Computed values

GGA-PBEsol predicts that WNbAlC (P-6m2) has a density of 9.594 g/cm3, an average nearest-neighbor distance ⟨dNN⟩ of 2.298 Å, a unit cell dimension a of 3.043 Å, a lattice parameter c of 13.63 Å and a ⟨dNN⟩ (W site, 3-fold coordination) of 2.108 Å. r²SCAN predicts that Rb2TiF6 (rubidium hexafluorotitanate) (P-3m1) has a density of 3.83 g/cm3, a signed distance to the hull of all other phases (positive above) of -56 meV per atom and a crystal binding energy relative to isolated atoms of 4.80 eV/atom. In experiments on it, the density is 3.6 g/cm³. r²SCAN predicts that Ba2Fe2O5 (dibarium ferrite) (P21) has a density of 5.35 g/cm3 and a crystal binding energy relative to isolated atoms of 5.40 eV/atom. r2SCAN+rVV10 gives ThUO2N2 (R-3m) a density of 10.86 g/cm3, a signed distance to the hull of all other phases (positive above) of 116 meV per atom and a crystal binding energy relative to isolated atoms of 7.44 eV/atom. r2SCAN+U gives Fe2VO5 (P4122) a density of 4.08 g/cm3 and a signed distance to the hull of all other phases (positive above) of 55 meV per atom. r²SCAN predicts that BaTi3Bi4 (Fmmm) has a density of 8.71 g/cm3, a signed distance to the hull of all other phases (positive above) of -44 meV per atom, a crystal binding energy relative to isolated atoms of 3.67 eV/atom and a DOS(EF) of 0.34 per eV per atom. r²SCAN predicts that akimotoite (MgSiO3) (R-3) has a density of 3.81 g/cm3, a signed distance to the hull of all other phases (positive above) of 109 meV per atom and a crystal binding energy relative to isolated atoms of 5.94 eV/atom. As measured, it has a density of 3.795 g/cm³ (ilmenite structure, 298 K). r²SCAN predicts that HfTaB4 (Immm) has a density of 11.79 g/cm3, a crystal binding energy relative to isolated atoms of 7.40 eV/atom and a DOS(EF) of 0.21 per eV per atom. r²SCAN predicts that Er2NiSb2 (R3m) has a density of 8.83 g/cm3, a signed distance to the hull of all other phases (positive above) of 7 meV per atom and a DOS(EF) of 0.09 per eV per atom. GGA-PBE predicts that Ca2Ir (P42/mnm) has a density of 4.87 g/cm3, a crystal binding energy relative to isolated atoms of 3.82 eV/atom and a DOS(EF) of 0.91 per eV per atom. r²SCAN predicts that Li4MoO5 (I4/m) has a density of 3.93 g/cm3 and a crystal binding energy relative to isolated atoms of 4.86 eV/atom. r²SCAN predicts that Ba2Si (dibarium silicide) (Pnma) has a density of 4.34 g/cm3, a signed distance to the hull of all other phases (positive above) of -42 meV per atom and a crystal binding energy relative to isolated atoms of 3.36 eV/atom. r²SCAN predicts that Na2Pd4TlIn (P4/mmm) has a density of 9.43 g/cm3, a signed distance to the hull of all other phases (positive above) of 47 meV per atom, a crystal binding energy relative to isolated atoms of 3.20 eV/atom and a DOS(EF) of 0.25 per eV per atom. GGA-PBE gives Ta5W3Mo4N4 (P4mm) a density of 14.58 g/cm3, a signed distance to the hull of all other phases (positive above) of 17 meV per atom, a crystal binding energy relative to isolated atoms of 7.59 eV/atom and a DOS(EF) of 0.29 per eV per atom. r²SCAN predicts that Y4H5 (P-42m) has a density of 4.25 g/cm3, a signed distance to the hull of all other phases (positive above) of 25 meV per atom, a crystal binding energy relative to isolated atoms of 3.77 eV/atom and a DOS(EF) of 0.25 per eV per atom. r²SCAN gives Cd3PoSe2 (Imm2) a density of 6.14 g/cm3, a signed distance to the hull of all other phases (positive above) of 19 meV per atom and a crystal binding energy relative to isolated atoms of 2.35 eV/atom. rev-vdW-DF2 predicts that Hf2Bi (I4/mmm) has a density of 13.36 g/cm3, a signed distance to the hull of all other phases (positive above) of 81 meV per atom and a DOS(EF) of 0.96 per eV per atom. r²SCAN gives PtCd4 (Im-3m) a density of 8.87 g/cm3, a crystal binding energy relative to isolated atoms of 2.26 eV/atom and a DOS(EF) of 0.228 per eV per atom. GGA-PBE predicts that Hf2Rh5AlB2 (P4/mbm) has a density of 11.30 g/cm3, a signed distance to the hull of all other phases (positive above) of 52 meV per atom, a crystal binding energy relative to isolated atoms of 6.62 eV/atom and a DOS(EF) of 0.41 per eV per atom. GGA-PBE predicts that ZnMnO3 (R3c) has a density of 5.76 g/cm3, a signed distance to the hull of all other phases (positive above) of 87 meV per atom and a crystal binding energy relative to isolated atoms of 4.38 eV/atom. r2SCAN+rVV10 gives RbPd3As2 (Cmcm) a density of 7.12 g/cm3, a signed distance to the hull of all other phases (positive above) of 58 meV per atom, a crystal binding energy relative to isolated atoms of 3.81 eV/atom and a DOS(EF) of 0.63 per eV per atom. r²SCAN gives BaIr3B2 (P6/mmm) a density of 14.27 g/cm3, a signed distance to the hull of all other phases (positive above) of 68 meV per atom, a crystal binding energy relative to isolated atoms of 6.38 eV/atom and a DOS(EF) of 0.18 per eV per atom. r2SCAN+rVV10 gives TlAuTe2 (Cmcm) (nonmagnetic calculation) a density of 8.75 g/cm3, a crystal binding energy relative to isolated atoms of 2.87 eV/atom and a DOS(EF) of 0.26 per eV per atom. r2SCAN+U gives NaFeF6 (P42nm) a density of 2.78 g/cm3 and a signed distance to the hull of all other phases (positive above) of 13 meV per atom.